At the r²SCAN level, ilmenite zinc metastannate (at 10 gigapascals) (remark: doubtful) shows a harmonic average of the effective mass of holes over crystal directions of 2.768 m0.